| Formula | Symmetry | Theory | Result |
|---|---|---|---|
| RaAs2O6 | #162 | PET-MAD-S 1.6 (machine-learned potential) | cell volume (9 atoms) 126.1 Å³ |
| NaSr2I5 | #55 | HSE06+D3 | cell volume (16 atoms) 563.5 Å³ |
| Gd2C | R-3m | DFT (r2SCAN) | cell volume (hexagonal axes, Z = 3) 212.3 Å³; volume per atom 23.59 Å³ |
| SiC | #38 | DFT (PBEsol) | cell volume (Z = 8) 173.8 Å³ |
| Rh2InSn | #123 | DFT (PBEsol) | cell volume (4 atoms) 65.83 Å³ |
| Y3SnTe2 | #15 | r2SCAN+rVV10 | cell volume 706.6 Å³; number of formula units Z 4 |
| Cs3HSe2O8 phase III | - | DFT (r2SCAN) | cell volume 546.8 Å³; number of formula units Z 2; volume per atom 19.53 Å³ |
| Ba3RuO5 | #130 | DFT (r2SCAN) | cell volume (36 atoms) 653.8 Å³; volume per atom 18.16 Å³ |
| Nb2CoCuSn2 | #156 | DFT (PBEsol) | cell volume (6 atoms) 98.62 Å³ |
| HgBa2Ca2Pd3O8 | #123 | MACE-MPA-0 (machine-learned potential) | cell volume (Z = 1) 259.0 Å³; volume per atom 16.19 Å³ |
| orthorhombic GeSe | - | DFT (r2SCAN) | cell volume 198.2 Å³; number of formula units Z 4 |
| RhNi3 | #139 | DFT (r2SCAN) | cell volume 92.08 Å³; number of formula units Z 2; volume per atom 11.51 Å³ |
| CdZnO2 | #160 | DFT (PBEsol) | cell volume (hexagonal axes, 12 atoms) 167.0 Å³ |
| Cd2In2O5 | #164 | PBE+D3(BJ) | cell volume 120.6 Å³; number of atoms in the cell 9 |
| Ti6ReO14 | #113 | DFT (r2SCAN) | cell volume (42 atoms) 442.3 Å³ |
| cubic CsHgCl3 | - | HSE06+D3 | cell volume 146.3 Å³; number of formula units Z 1 |
| Be3ZnS3Se | #160 | DFT (PBEsol) | cell volume (hexagonal axes) 386.1 Å³; number of formula units Z 3 |
| B2 LaHg | - | MACE-MPA-0 (machine-learned potential) | cell volume (Z = 1) 60.25 Å³; volume per atom 30.12 Å³ |
| Ca2RuO4 | I4/mmm | DFT-LDA | cell volume (Z = 2) 166.6 Å³ |
| Pb4GeS2Se3 | #166 | PBE0 | cell volume (hexagonal axes) 803.6 Å³; number of formula units Z 3; volume per atom 26.79 Å³ |
| CaPr2Cu4P4 | C2/m | DFT (r2SCAN) | cell volume 412.9 Å³; number of formula units Z 2 |
| Ga2Al3Sb2As3 | #160 | DFT (PBE) | cell volume (hexagonal axes) 785.2 Å³; number of formula units Z 3 |
| CaErTe2 | #166 | r2SCAN+rVV10 | cell volume (hexagonal axes, Z = 3) 354.4 Å³ |
| Cs2AgSnBr6 | #225 | r2SCAN+rVV10 | cell volume (Z = 4) 1345 Å³ |
| Rb2BeMnF6 | #225 | DFT (r2SCAN) | cell volume (Z = 4) 507.2 Å³ |
| Mn3WO6 | #148 | r2SCAN+U+rVV10 | cell volume (hexagonal axes, Z = 6) 711.6 Å³ |
| Cs2Tl2Al3F13 | #123 | DFT (r2SCAN) | cell volume (Z = 1) 305.2 Å³ |
| AgPt2Se4 | #227 | DFT (r2SCAN) | cell volume (56 atoms) 1249 Å³ |
| Nb8CuNi3Ga12 | #166 | BEEF-vdW | cell volume (hexagonal axes, 72 atoms) 1083 Å³ |
| HfZr3O8 | #121 | DFT (r2SCAN) | cell volume 270.0 Å³; number of formula units Z 2 |
| BaMn2HfO6 | #146 | PET-OMat-S (machine-learned potential) | cell volume (hexagonal axes) 388.7 Å³; number of formula units Z 3 |
| Al2PAs | #31 | DFT-LDA | cell volume (8 atoms) 170.3 Å³ |